Calculated properties

Formula & Symmetry & Theory & Remark & Result \\
\hline
IrThB & P21/c & DFT (PBE) & - & total magnetic moment 0.00 μB per formula unit \\
InNb2Ti3 & P4/mmm & DFT (r2SCAN) & - & net moment m per formula unit 0.00 Bohr magnetons \\
rock-salt EuTe & - & r²SCAN+rVV10 & - & net moment per formula unit 7.0 μB \\
LiLa3SnTe3 & Cc & r²SCAN+rVV10 & - & total spin moment 0.00 μB per formula unit \\
MnTaSe2Te2 & P-6m2 & DFT (r2SCAN) & not the ground state & net magnetic moment 3.45 μB per formula unit \\
MoSCl & F-43m & HSE06+D3 & - & total magnetic moment 0.00 μB per formula unit \\
Ir2VTi & Amm2 & DFT (r2SCAN) & - & net moment m per formula unit 0.00 Bohr magnetons \\
SnPdSe3 & C2/m & r²SCAN+rVV10 & - & net moment m per formula unit 0.00 Bohr magnetons \\
Al4Rh7CoMn4 & P-43m & DFT (PBEsol) & another spin order may be lower & magnetic moment per formula unit 16.26 μB \\
NpIn2SrF8 & Pmmm & r²SCAN+U & - & magnetic moment 3.0 μB/formula unit \\
Fe2YBaO5 & Pmma & DFT (r2SCAN) & - & total magnetic moment 0.00 μB per formula unit \\
TiO2 & P-31m & DFT (r2SCAN) & - & total magnetic moment 0.00 μB/formula unit \\
SrLaVTcO6 & Pc & DFT (r2SCAN) & - & net moment per formula unit 1.0 μB \\
FeLaC2 & Cc & r²SCAN+rVV10 & other calculations of this phase find no net moment & magnetic moment 1.18 μB/formula unit \\
FeS & I-4m2 & hybrid DFT (HSE06) & - & net magnetic moment 0.00 μB/formula unit \\
PdY2Ge & P21/m & DFT (r2SCAN) & - & net moment 0.00 μB/formula unit \\
VCa3Se4 & Pm-3m & DFT (r2SCAN) & - & total magnetic moment 0.00 μB per formula unit \\
SrB4N5H & P21/c & DFT (r2SCAN) & - & total magnetic moment 0.00 μB per formula unit \\
Li6Tl2Si & Cmmm & DFT (r2SCAN) & - & magnetic moment per formula unit 0.00 μB \\
zinc-blende SnTe & - & r²SCAN+rVV10 & - & magnetic moment 0.00 μB/formula unit \\
Sn2SbTe3 & P-3m1 & DFT (r2SCAN) & - & net magnetic moment 0.00 μB/formula unit \\
Fe6Ge16Si3 & R-3m & DFT (r2SCAN) & the magnetic order is undecided & total spin moment 12.8 μB per formula unit \\
GaNi4Pt4 & I4/mmm & DFT (r2SCAN) & - & magnetic moment 3.61 μB per formula unit \\
VMgP2 & P63/mmc & DFT (r2SCAN) & another spin order may be lower & net magnetic moment 0.86 μB per formula unit \\